1. TiMo2Se6 (space group P3m1), Te at the Se position (site 6 of 6), on 1 of 24 sublattice sites: optB88-vdW density of states N(E) averaged over approximately EF ± 0.4 eV 0.222 states/eV per atom
2. Sn3Pb3C4Ge2 (space group P3m1), under 1 GPa: GGA-PBEsol density of states N(E) averaged over approximately EF ± 0.4 eV 0.230 states/eV per atom
3. UCu2Ge2 (space group I4/mmm): GGA-PBEsol density of states N(E) averaged over approximately EF ± 0.4 eV 1.381 states/eV per atom, spin polarization near the Fermi level 72.39 %, largest local spin magnetic moment μ_spin 2.140 Bohr magnetons [expt.: ordered moment = 1.6 μB (ThCr2Si2 type, for U)]
4. Sr5Pt2Sn (space group Fmmm), Ag at the Pt position, on 1 of 8 sublattice sites: HSE density of states N(E) averaged over approximately EF ± 0.4 eV 0.507 states/eV per atom